## tetragonal Al$_4$Co$_5$Ti [P4/mmm, no. 123]
r²SCAN results
remark: doubtful
unit cell volume (10 atoms): 117.4 Å³
volume per atom: 11.74 Å³

## hexagonal Al$_6$NiCo$_3$W$_6$ [P$\bar{6}$, no. 174]
GGA-PBEsol results
unit cell volume (16 atoms): 227.0 Å³

## tetragonal LuAP [I4/mcm, no. 140]
GGA-PBE results
unit cell volume: 199.3 Å³
number of formula units Z: 4

## chalcopyrite AgAlS2 [I-42d]
PBE+D3(BJ) results
unit cell volume: 338.0 Å³
number of atoms in the cell: 16

## BiSbTe3 [P21/m]
optB88-vdW results
unit cell volume (10 atoms): 359.1 Å³

## orthorhombic MoSbO$_4$ [Pna2$_1$, no. 33]
r2SCAN+U results
unit cell volume: 324.2 Å³
number of atoms in the cell: 24

## ScGa3O6 [P-1]
r²SCAN results
unit cell volume: 222.6 Å³
number of formula units Z: 2

## Cs2 Ge3 S8 Zn1 [P21/c]
r2SCANh results
remark: it relaxed far from the starting structure
unit cell volume (56 atoms): 1611 Å³